DFT results

At the DFT (LDA) level, Ca2La4Mn2ON in I4/mmm (remark: doubtful: it includes the strain energy of another functional's geometry) shows an energy of formation of -0.58 eV per atom. At the DFT-r2SCAN level, Mg2Al2Te5 in P-3m1 (remark: doubtful: it includes the strain energy of another functional's geometry) shows an energy of formation of -0.75 eV per atom. At the r2SCAN+rVV10 level, SnAs4Te7 in P-3m1 shows an energy of formation of -0.03 eV per atom. At the r2SCAN+rVV10 level, holmium monotelluride in Pm-3m shows an energy of formation of -1.35 eV per atom. According to DFT-r2SCAN, Cu3AsSe2S2 in C2 has an energy of formation of -0.23 eV per atom. At the PET-OMat-S (machine-learned potential) level, Zr8In4Cd3Ga in I4/mmm shows an energy of formation of -0.26 eV per atom. According to r2SCAN+D3(BJ)+SOC, InAl2Ga2PAs4 in Cm (remark: doubtful: it includes the strain energy of another functional's geometry) has an energy of formation of -0.50 eV per atom. According to DFT-r2SCAN, La2Zn7Sn in P-4m2 has an energy of formation of -0.42 eV per atom. At the r2SCAN+rVV10 level, Rb3Dy3TeS8 in R-3m shows an energy of formation of -1.74 eV per atom. Measurements on CaTe (B1, Fm-3m) find a formation enthalpy of -263.6 kJ/mol (298.15 K). According to r2SCAN+rVV10, calcium telluride in P6_3/mmc has an energy of formation of -1.88 eV per atom. According to BEEF-vdW, Mn5Sn2Si in Cmmm (remark: doubtful: it includes the strain energy of another functional's geometry) has an energy of formation of 0.14 eV per atom. According to DFT-r2SCAN, BaNi3Al2 in P6/mmm has an energy of formation of -0.27 eV per atom. According to r2SCAN+U, perovskite rubidium manganese fluoride has an energy of formation of -3.04 eV per atom. At the DFT-HSE06 level, Fe3CoPdIr in P3m1 (remark: doubtful: it includes the strain energy of another functional's geometry) shows an energy of formation of -0.12 eV per atom. According to OFR2, Nb3Pd4Si4 in Immm (remark: doubtful: it includes the strain energy of another functional's geometry) has an energy of formation of -0.55 eV per atom. According to TM, Pt2TaS6 in C2/m (remark: doubtful: it includes the strain energy of another functional's geometry) has an energy of formation of -0.55 eV per atom. According to BEEF-vdW, dicobalt boride in I4/mcm has an energy of formation of -0.20 eV per atom. According to DFT-r2SCAN, Rh2AuGa in P4/mmm has an energy of formation of -0.30 eV per atom. According to DFT-r2SCAN, Dy2Cu3Ga in Cm has an energy of formation of -0.41 eV per atom. According to PET-MAD-S 1.6 (machine-learned potential), MgLa2Zn3Al4 in P-4m2 has an energy of formation of -0.42 eV per atom. At the MACE-MPA-0 (machine-learned potential) level, BaLaCuO4 in I4mm shows an energy of formation of -2.32 eV per atom. According to DFT-r2SCAN, Mg4MnTa3N8 in R-3m has an energy of formation of -1.19 eV per atom. According to SCAN, TiZr2Si2 in P4/mbm (remark: doubtful: it includes the strain energy of another functional's geometry) has an energy of formation of -0.88 eV per atom. At the DFT-r2SCAN level, CaYbH2Cl2 in P4mm shows an energy of formation of -1.72 eV per atom.